Simulation summary

formula & symmetry & theory & result \\
\hline
Bi₂Pd₈As & #123 & r2SCAN meta-GGA & ρ × λ (worst axis) 31.1 ×10⁻¹⁶ Ω m² \\
Sr2Ag6P5 & I4/mmm & r2SCAN meta-GGA & ρ × λ (worst axis) 44.7 ×10⁻¹⁶ Ω m² \\
Ni₄HfSc₂Ge₄ & #71 & r2SCAN meta-GGA & ρ × λ (worst axis) 27.3 ×10⁻¹⁶ Ω m² \\
WV₆Nb & #38 & r2SCAN meta-GGA & ρ × λ (worst axis) 14.3 ×10⁻¹⁶ Ω m² \\
Pt₅Ni₅Y₂ & #47 & r2SCAN meta-GGA & ρ × λ (worst axis) 16.2 ×10⁻¹⁶ Ω m²; spin polarization of the current 16 % \\
Sn₇Rh₂Sr₃ & #65 & r2SCAN meta-GGA & ρ × λ (worst axis) 52.6 ×10⁻¹⁶ Ω m² \\
Fe2Co5AlB2 & P4/mbm & r2SCAN meta-GGA & ρ × λ (worst axis) 27.7 ×10⁻¹⁶ Ω m²; spin polarization of the current 72 % \\
3R-Ni₁₉Pr₅ & - & r2SCAN meta-GGA & ρ × λ (worst axis) 27.3 ×10⁻¹⁶ Ω m²; spin polarization of the current 8 % \\
Pt₂PdSr₆ & #162 & r2SCAN meta-GGA & ρ × λ (worst axis) 64.9 ×10⁻¹⁶ Ω m² \\
AlMg₃Sr & #11 & r2SCAN meta-GGA & ρ × λ (worst axis) 28.3 ×10⁻¹⁶ Ω m² \\
SnAl₂Sc & #139 & r2SCAN meta-GGA & ρ × λ (worst axis) 15.2 ×10⁻¹⁶ Ω m² \\
InCu₂Mg₆ & #71 & r2SCAN meta-GGA & ρ × λ (worst axis) 18.4 ×10⁻¹⁶ Ω m² \\
FeZr₃ & #12 & r2SCAN meta-GGA & ρ × λ (worst axis) 41.4 ×10⁻¹⁶ Ω m² \\
SnPtSr & #189 & r2SCAN meta-GGA & ρ × λ (worst axis) 25.5 ×10⁻¹⁶ Ω m² \\
Zn₄PtPd₂ & #65 & r2SCAN meta-GGA & ρ × λ (worst axis) 22.8 ×10⁻¹⁶ Ω m² \\
TmFe4B & P6/mmm & r2SCAN meta-GGA & ρ × λ (worst axis) 23.2 ×10⁻¹⁶ Ω m²; spin polarization of the current 56 % \\